Simulation summary

* monoclinic Sr3PdZn (P21/m): DFT-r2SCAN formation enthalpy -0.3 eV atom⁻¹
* monoclinic Cu2AgGa8 (C2/m): DFT-r2SCAN absorption cross section per unit volume of a small sphere in water from 400 to 700 nm 7.0 μm²/μm³, absorption cross section per unit volume of a small sphere in water from 700 to 1350 nm 1.9 μm²/μm³
* trigonal NaCaInBr6 (P-31c): r2SCAN+rVV10 shifted to the HSE06 gap direct absorption edge (α = 1 μm⁻¹) 3.83 eV, calculated blueshift of the absorption onset from the bandgap 0.06 eV, direct absorption edge (α = 10 μm⁻¹) 4.15 eV, absorption coefficient at 589 nm from direct transitions 0.00 per μm, ideal PCE at 0.5 μm absorber thickness (direct transitions only) 0.2 %
* HfZrO4 (Pmn21), -1.5% uniaxial strain along [100]: DFT-r2SCAN lowest zone-centre optic mode frequency (negative when imaginary) 93.79 1/cm, orientationally averaged electronic relative permittivity εr,∞ 5.550, n∞ (orientational average) 2.356
* PdGeTe4 (P2/m): r2SCAN+rVV10 calculated band gap Eg 0.0 eV
* Mg2SCl2 (P-3m1): r2SCAN+rVV10 S NQCC (absolute value) 0.244 MHz, highest S NQR frequency 0.122 MHz, principal EFG component Vzz at the Cl site -2.42 ×10²¹ V/m², asymmetry parameter of the electric field gradient at Cl 0.00, Cl NQCC (absolute value) 4.78 MHz, highest Cl NQR frequency 2.39 MHz
* tetragonal Ti3Fe2Rh (P4/mmm): DFT-r2SCAN colour parameter L* 77, CIELAB a* 3, color parameter b* 2, chroma C* 4
* tetragonal RbK2Mg2F7 (I4/mmm): r2SCAN shifted to the HSE06 gap direct absorption edge (α = 1 μm⁻¹) 9.15 eV, calculated blueshift of the absorption onset from the bandgap 0.16 eV, direct absorption edge (α = 10 μm⁻¹) 9.72 eV, absorption coefficient at 589 nm from direct transitions 0.00 per μm, ideal PCE at 0.5 μm absorber thickness (direct transitions only) 0.0 %